Computed values

Compound  Theory  Heat of fusion by a potential corrected by DFT [kJ/mol]  Volume change on melting (DFT-corrected potential) [%]  Melting temperature [K]  experiment
tetragonal DyNbO₄  PET-OMat corrected by r2SCAN, by thermodynamic integration  134.4  11.5  2158  DyNbO4 (C2/c): melting point = 1949 °C (approximate)